Calculated properties

crystal  symmetry  method  remark  E_mix (ref. ZrC and ZrO, both Fm-3m) [meV atom⁻¹]
Zr4C3O  Pm-3m, #221  DFT (PBEsol)  doubtful: the cell and its end members may not have kept one structure  -116.5